DFT results

## Ni2SiO4 (dinickel orthosilicate) (space group Fd-3m, no. 227)
MACE-MPA-0 (machine-learned potential) results
volume of the conventional unit cell: 539.4 Å³
number of formula units Z: 8

## Bi4As2Se3 (space group P-3m1, no. 164)
r2SCAN+rVV10 results
volume of the conventional unit cell (9 atoms): 251.9 Å³
volume per atom: 27.99 Å³

## MgF2 (magnesium difluoride) (space group P63/mmc, no. 194)
PET-OMat-S (machine-learned potential) results
volume of the conventional unit cell (Z = 2): 81.19 Å³

## cupromolybdite (Cu3Mo2O9)
r2SCAN results
volume of the conventional unit cell (Z = 4): 776.2 Å³

## Pt2CuLi (space group Pmmm, no. 47)
PBEsol results
volume of the conventional unit cell (4 atoms): 53.07 Å³

## MgHg3S4 (space group P-4m2)
vdW-DF2 results
volume of the conventional unit cell: 224.2 Å³
number of formula units Z: 1
volume per atom: 28.02 Å³

## CuNi4AlSe8 (space group F-43m)
LDA results
volume of the conventional unit cell: 998.1 Å³
number of atoms in the cell: 56

## MnRhO2(SeO3) (space group P21/c)
r2SCAN+U+rVV10 results
volume of the conventional unit cell (Z = 4): 360.3 Å³

## In6NbSbTe4 (space group C2/m)
PBEsol results
volume of the conventional unit cell: 660.6 Å³
number of atoms in the cell: 24

## wurtzite indium monophosphide
PBE results
volume of the conventional unit cell: 105.8 Å³
number of formula units Z: 2

## HfCuSi2 (space group P4/nmm, no. 129)
PBEsol results
volume of the conventional unit cell: 118.3 Å³
number of atoms in the cell: 8

## RbBaNiIrO6 (space group R-3m)
r2SCAN+U results
volume of the conventional unit cell (hexagonal axes, 60 atoms): 829.8 Å³